Simulation summary

Calculations on the cesium nickel oxide Cs4NiO3 in P-1 with PBE+U yield a unit-cell volume (Z = 2) of 434.7 Å³.

With HSE06+D3, we obtain for C4H4N8 in P21/c a unit cell volume of 335.6 Å³ and a number of atoms in the cell of 32.

With LDA, we obtain for CeZnSbO in P4/nmm a cell volume V of 152.6 Å³ and a number of atoms in the cell of 8.

Calculations on SnSi5As8 in Pm with r2SCAN yield a cell volume V of 336.3 Å³ and a number of formula units Z of 1.

Calculations on the sodium mercury fluoride NaHgF3 in R3c with LDA (remark: doubtful: it relaxed to a cell whose proportions differ from the given one's by over 8%) yield a volume of the conventional unit cell (hexagonal axes, 30 atoms) of 395.8 Å³.

With HSE06, we obtain for the yttrium palladium germanide YPd2Ge2 in I4/mmm a cell volume V (10 atoms) of 181.9 Å³.

Calculations on corundum-type Mg4Ta2O9 with r2SCAN yield a unit cell volume (Z = 2) of 321.9 Å³.

Calculations on the hafnium cobalt antimonide Hf2CoSb in P21/m with PBEsol yield a cell volume V (Z = 2) of 150.2 Å³ and a volume per atom of 18.78 Å³.